Cu2Pt3O8 in P-1 | DFT-r2SCAN | magnetic moment: 0.00 μB/atom
CoNi4Li3O8 in C2/m | DFT-r2SCAN (remark: the magnetic order is undecided) | magnetic moment: 0.12 μB/atom
Co2Mn4Po in Cmcm | DFT-r2SCAN | magnetic moment: 0.00 μB/atom
LuBiO3 in R3c | DFT-r2SCAN | magnetic moment: 0.00 μB/atom
VAg3KSe4 in P-43m | r2SCAN+rVV10 | magnetic moment: 0.00 μB/atom
Na2LiNpCl8 in P2/m | r2SCAN+rVV10 | magnetic moment: 0.17 μB/atom
Cu2Pb2Br7 in C2/m | r2SCAN+rVV10 | magnetic moment: 0.00 μB/atom
NiC2N2SeS in Cm, +1.5% uniaxial strain along [010] | rVV10 | magnetic moment: 0.29 μB/atom
C24H20Mn3N10O10 in P-1 | r2SCAN+rVV10 | magnetic moment: 0.07 μB/atom
ZnMnF4 in C2/c | DFT-PBEsol | magnetic moment: 0.83 μB/atom
EuCu(SeO3)2 in C2/c | r2SCAN+U | magnetic moment: 0.60 μB/atom
AuCrLu2C in P4/mmm, at 4 GPa | DFT-HSE06 | magnetic moment: 0.53 μB/atom